DFT results

When α-iron tetraphosphide in P2₁/c, #14 is calculated with r²SCAN, the conventional cell volume is 431.1 Å³ and the number of formula units Z is 6.
We ran r2SCAN+rVV10 on BaCu₆SiP in P4mm, #99 and found that its conventional cell volume (9 atoms) is 144.6 Å³ and its volume per atom is 16.07 Å³.
We ran B3LYP on RbAuI₃ in C2/m, #12 (remark: it relaxed far from the starting structure) and found that its conventional cell volume (Z = 4) is 1009 Å³ and its volume per atom is 50.47 Å³.
We ran LDA on Th3As4 in I-43d and found that its conventional cell volume (28 atoms) is 666.4 Å³.
We ran PET-MAD-S 1.6 (machine-learned potential) on La₂C₂N₄ClF in Pm, #6 and found that its conventional cell volume is 153.2 Å³ and its number of formula units Z is 1.
When RuAg₂O₂F₄ in C2/m, #12 is calculated with r2SCAN+rVV10, the conventional cell volume (18 atoms) is 243.8 Å³.
We ran BEEF-vdW on Ga₅AlN₃As₃ in P3m1, #156 and found that its conventional cell volume (12 atoms) is 208.2 Å³.
When Ba₄SbI₄Cl in Immm, #71 is calculated with PBEsol0+SOC, the conventional cell volume is 883.5 Å³ and the number of atoms in the cell is 20.
When Be4IrGa in F-43m is calculated with GGA-PBEsol, the conventional cell volume is 227.2 Å³, the number of atoms in the cell is 24 and the volume per atom is 9.468 Å³.
When HfMnO₄ in P2₁/c, #14 is calculated with GGA-PBEsol, the conventional cell volume is 128.0 Å³ and the number of formula units Z is 2.
When KNaInHg in P4/nmm, #129 is calculated with GGA-PBE, the conventional cell volume (8 atoms) is 261.4 Å³.
We ran r²SCAN on Fe₄AlSi₃ in P4/mmm, #123 and found that its conventional cell volume (Z = 1) is 83.04 Å³ and its volume per atom is 10.38 Å³.
We ran r2SCAN+rVV10 on GaAl₂N₃ in Cmc2₁, #36 and found that its conventional cell volume (Z = 4) is 256.3 Å³.
We ran r²SCAN on Al₃BC₃ in P6₃/mmc, #194 and found that its conventional cell volume (Z = 2) is 158.9 Å³.
When Li₂PtGa in F4̄3m, #216 is calculated with SevenNet-l3i5 (machine-learned potential), the conventional cell volume (Z = 4) is 223.4 Å³.
We ran GGA-PBEsol on Hf2TiVN4 in R-3m and found that its conventional cell volume (hexagonal axes, 24 atoms) is 244.6 Å³.